## MgAl5 [P-62m], on the lattice of MgGa5
HISS results
calculated band gap: 0.0 eV

## Tl2Co(H2P2O7)2·2H2O [P-1]
r2SCAN+U results
electrons per atom (filled shells, Tl 6s): 2.0
band centre from the valence band top (filled shells, Tl 6s): -2.72 eV
electrons per atom (filled shells, Tl 6p): 0.4
band centre from the valence band top (filled shells, Tl 6p): -3.74 eV
electrons per atom (filled shells, Co 3d): 7.2
band centre from the valence band top (filled shells, Co 3d): -2.00 eV